DFT results

We ran r²SCAN on Ti5Si2Bi (space group I4/mcm) and found that its electric field gradient V_zz at Si is 2.36 ×10²¹ V/m², its quadrupole asymmetry parameter for silicon is 0.10, its electric field gradient V_zz at Bi is 18.0 ×10²¹ V/m², its quadrupole asymmetry parameter for bismuth is 0.00, its Bi quadrupolar coupling magnitude is 184 MHz and its position of the highest-frequency peak in the bismuth NQR spectrum is 30.6 MHz.
When RbKVSe2S (space group C2/m) is calculated with r²SCAN+rVV10, the electric field gradient V_zz at S is -1.97 ×10²¹ V/m², the quadrupole asymmetry parameter for sulfur is 0.39, the S quadrupolar coupling magnitude is 3.31 MHz and the position of the highest-frequency peak in the sulfur NQR spectrum is 1.69 MHz.
When PrCu3Fe4O12 (space group Im-3) is calculated with r²SCAN+U, the electric field gradient V_zz at Pr is 0.00 ×10²¹ V/m², the electric field gradient V_zz at Cu is -13.6 ×10²¹ V/m², the quadrupole asymmetry parameter for copper is 0.23, the Cu quadrupolar coupling magnitude is 72.3 MHz, the position of the highest-frequency peak in the copper NQR spectrum is 36.5 MHz and the electric field gradient V_zz at Fe is -0.36 ×10²¹ V/m².
We ran r²SCAN on Sr2CuSbS5 (space group Cmc21) and found that its electric field gradient V_zz at Cu is 6.51 ×10²¹ V/m², its quadrupole asymmetry parameter for copper is 0.13, its Cu quadrupolar coupling magnitude is 34.7 MHz, its position of the highest-frequency peak in the copper NQR spectrum is 17.4 MHz, its electric field gradient V_zz at Sb is -8.86 ×10²¹ V/m² and its quadrupole asymmetry parameter for antimony is 0.24.
We ran r²SCAN on Zr3SnC2 MAX phase and found that its electric field gradient V_zz at Sn is -31.3 ×10²¹ V/m², its quadrupole asymmetry parameter for tin is 0.00, its electric field gradient V_zz at C is 0.42 ×10²¹ V/m² and its quadrupole asymmetry parameter for carbon is 0.00.
When C24H22ClNO3 (space group P1) is calculated with r²SCAN+rVV10, the electric field gradient V_zz at N is -10.7 ×10²¹ V/m², the quadrupole asymmetry parameter for nitrogen is 0.12, the N quadrupolar coupling magnitude is 5.30 MHz, the position of the highest-frequency peak in the nitrogen NQR spectrum is 4.14 MHz, the electric field gradient V_zz at Cl is 34.5 ×10²¹ V/m² and the quadrupole asymmetry parameter for chlorine is 0.14.
When La5Rh2Bi (space group I4/mcm) is calculated with r²SCAN, the electric field gradient V_zz at Rh is -0.45 ×10²¹ V/m², the quadrupole asymmetry parameter for rhodium is 0.35, the electric field gradient V_zz at Bi is -1.94 ×10²¹ V/m², the quadrupole asymmetry parameter for bismuth is 0.00, the Bi quadrupolar coupling magnitude is 19.8 MHz and the position of the highest-frequency peak in the bismuth NQR spectrum is 3.30 MHz.
We ran r²SCAN on HoHS (space group P-6m2) and found that its electric field gradient V_zz at H is -0.58 ×10²¹ V/m², its quadrupole asymmetry parameter for hydrogen is 0.00, its H quadrupolar coupling magnitude is 0.040 MHz, its position of the highest-frequency peak in the hydrogen NQR spectrum is 0.030 MHz, its electric field gradient V_zz at S is 1.68 ×10²¹ V/m² and its quadrupole asymmetry parameter for sulfur is 0.00.
When YFe11Si (space group C2/m) is calculated with r²SCAN, the electric field gradient V_zz at Y is 2.79 ×10²¹ V/m², the quadrupole asymmetry parameter for yttrium is 0.14, the electric field gradient V_zz at Si is -3.39 ×10²¹ V/m² and the quadrupole asymmetry parameter for silicon is 0.18.
We ran r²SCAN+rVV10 on C8HKN4O2 (space group P2_1/c) and found that its electric field gradient V_zz at K is 0.33 ×10²¹ V/m², its quadrupole asymmetry parameter for potassium is 0.80, its K quadrupolar coupling magnitude is 0.475 MHz, its position of the highest-frequency peak in the potassium NQR spectrum is 0.261 MHz, its electric field gradient V_zz at H is 3.29 ×10²¹ V/m² and its quadrupole asymmetry parameter for hydrogen is 0.13.
When La2CuAg3Sn4 (space group P-4m2) is calculated with r²SCAN, the electric field gradient V_zz at La is 5.07 ×10²¹ V/m², the quadrupole asymmetry parameter for lanthanum is 0.03, the La quadrupolar coupling magnitude is 25.3 MHz, the position of the highest-frequency peak in the lanthanum NQR spectrum is 5.41 MHz, the electric field gradient V_zz at Cu is -1.15 ×10²¹ V/m² and the quadrupole asymmetry parameter for copper is 0.00.
When Y2BiS (space group R-3m) is calculated with r²SCAN+rVV10, the electric field gradient V_zz at S is -2.01 ×10²¹ V/m², the quadrupole asymmetry parameter for sulfur is 0.00, the S quadrupolar coupling magnitude is 3.38 MHz and the position of the highest-frequency peak in the sulfur NQR spectrum is 1.69 MHz.